Simulation summary

Calculations on triclinic C6H26As2Mn3N8S6 [P-1, triclinic] with r²SCAN+rVV10 and HSE06 yield an ωLO,max of 3458 cm^-1. With hybrid DFT (HSE06), we obtain for the cubic CuI (110)/tetragonal CdSnAs2 (110) interface (remark: not checked against measurements) a VBO (CuI relative to CdSnAs2) of -0.14 eV and a CBO (CuI relative to CdSnAs2) of 2.21 eV. With r²SCAN+rVV10, we obtain for hexagonal NaYbSe2 [P6_3/mmc, hexagonal] a resistivity–mean free path product along the worst axis of 177 ×10⁻¹⁶ Ω m². With DFT (r2SCAN), we obtain for LaRhSn [Pnma] a CIELAB lightness of 73, a colour parameter a* of 1, a b* (CIELAB color) of -4 and a C* of 5.